DFT results

Task: estimate the r2SCAN result for ScMn11B in P1.
Answer: quadrupole coupling size (B) 0.938 MHz and highest NQR line (B) 0.498 MHz

Q: What does r²SCAN+U give for a Cu2CoB2O6(10-2) slab in P21/c (top layer O, then O and Cu2CoBO2)?
A: The surface energy is 0.30 J/m2.